According to r2SCAN with HSE06 band edges, a native oxygen interstitial (O_i) in In2SrO4 (space group Pnma) (remark: further charges may be stable) has a transition level above valence band (+2/+1) of 0.63 eV, a transition level below conduction band (+2/+1) of 2.84 eV, a transition level above valence band (+1/0) of 0.90 eV and a transition level below conduction band (+1/0) of 2.56 eV.

According to HSE06, Mg2Na3SbO6 (space group C2/m) has a calculated least direct gap of 5.28 eV, a calculated band gap with spin-orbit coupling of 5.14 eV and a calculated least direct gap with spin-orbit coupling of 5.27 eV.

At the r2SCAN+rVV10 level, Ca2SnSe4 (space group Cmmm) shows a distance to the next valence band of 0.12 eV.

At the TASK level, Pu2O2Se (space group P-3m1) shows a largest spin moment on one atom of 5.106 μB.